First-principles data

formula  space group  functional  ε1 at 633 nm  imaginary relative permittivity (2nk) at 633 nm
ZrTe  P-6m2  r2SCAN meta-GGA  6.8  14
V₄CrRu₃  Pmmm  r2SCAN meta-GGA  17  36
Y₈PtGe₃Te₄  R3̄m  r2SCAN+rVV10  7.0  10
YAg₄Zn  C2/m  r2SCAN meta-GGA  -7.5  18